Crystal	Space group	Theory	Remark	Result
tetragonal BeCuAgSnTe4	I-4, No. 82	GGA-PBEsol	-	volume of the unit cell 443.7 Å³; number of formula units Z 2
rhombohedral Tl8TiO6	R-3, No. 148	r²SCAN+rVV10	-	volume of the unit cell (hexagonal axes, 45 atoms) 944.5 Å³; volume per atom 20.99 Å³
orthorhombic Li3TaSe2Te2	Cmm2, No. 35	PET-OMat-S (machine-learned potential)	-	volume of the unit cell (Z = 2) 542.0 Å³
rhombohedral CoMnO3	R-3, No. 148	MACE-MPA-0 (machine-learned potential)	not the ground state	volume of the unit cell (hexagonal axes, 30 atoms) 311.1 Å³
orthorhombic PbSbO2Cl	Cmcm, No. 63	PBE0	-	volume of the unit cell (Z = 4) 380.3 Å³
Nb5Ag	Cmmm	GGA-PBEsol	-	volume of the unit cell (Z = 2) 207.6 Å³
tetragonal LaCo2B2C	I4/mmm, No. 139	r²SCAN+rVV10	-	volume of the unit cell (Z = 2) 139.8 Å³; volume per atom 11.65 Å³
monoclinic Ga4TeSe2S	P2/m, No. 10	rev-vdW-DF2	-	volume of the unit cell 410.5 Å³; number of formula units Z 2
palmierite-type Ba3Nb2O8	R-3m, No. 166	HSE	-	volume of the unit cell (hexagonal axes) 681.2 Å³; number of formula units Z 3; volume per atom 17.47 Å³
cubic germanium dioxide	Fm-3m, No. 225	rigid-ion Morse (force field)	-	volume of the unit cell 107.3 Å³; number of formula units Z 4
orthorhombic NbNiSi	Pnma, No. 62	SevenNet-0 (machine-learned potential)	-	volume of the unit cell (Z = 4) 164.3 Å³
monoclinic Ga2Al3Sb4P	Cm, No. 8	GGA-PBEsol	-	volume of the unit cell 541.4 Å³; number of atoms in the cell 20
TaRu4Al3	Im-3m	r²SCAN	-	volume of the unit cell 222.4 Å³; number of formula units Z 2; volume per atom 13.90 Å³
Cs4AuBr3	Cmmm	r²SCAN	-	volume of the unit cell (Z = 2) 781.5 Å³
CeYCu2O2Te2	P4mm	r²SCAN	-	volume of the unit cell 154.6 Å³; number of atoms in the cell 8
cubic Ba3NP	Pm-3m, No. 221	PET-OMAD-S+D3(BJ) (machine-learned potential)	-	volume of the unit cell 145.2 Å³; number of atoms in the cell 5
MgCdTeSe	Cc	r²SCAN	-	volume of the unit cell 493.1 Å³; number of formula units Z 4; volume per atom 30.82 Å³
tetragonal FeRh4ZnSnPb	I-4m2, No. 119	MACE-MPA-0 (machine-learned potential)	-	volume of the unit cell (Z = 4) 504.9 Å³
Li2CuBi	F-43m	r²SCAN	-	volume of the unit cell (Z = 4) 272.3 Å³
C15 YFe2	Fd-3m, No. 227	r²SCAN	-	volume of the unit cell (24 atoms) 398.6 Å³; volume per atom 16.61 Å³
HfSeS	P3m1	r²SCAN	-	volume of the unit cell (Z = 1) 75.15 Å³
trigonal Hg2BeSSe2	P3m1, No. 156	HSE	-	volume of the unit cell (Z = 2) 287.5 Å³; volume per atom 23.95 Å³
trigonal La8Ac3TlPo12	P-3m1, No. 164	r²SCAN	-	volume of the unit cell 913.7 Å³; number of formula units Z 1
monoclinic AlIn2GaN2As2	P2, No. 3	MACE-MPA-0 (machine-learned potential)	-	volume of the unit cell (8 atoms) 150.8 Å³; volume per atom 18.84 Å³